Simulation summary

Calculations on hexagonal K₂CdZnBi₂ (space group P6̄m2, No. 187) with PBEsol yield a unit cell volume (6 atoms) of 208.6 Å³. With PBEsol, we obtain for orthorhombic La₂S₂Te (space group Immm, No. 71) a unit cell volume (10 atoms) of 347.7 Å³ and a volume per atom of 34.77 Å³. Calculations on orthorhombic In₆PNAs₄ (space group Pmm2, No. 25) with PBEsol yield a unit cell volume (Z = 1) of 302.3 Å³ and a volume per atom of 25.19 Å³. With r2SCAN+rVV10, we obtain for tetragonal TiIr₂Al₅ (space group I4/mmm, No. 139) a unit cell volume (Z = 2) of 237.0 Å³.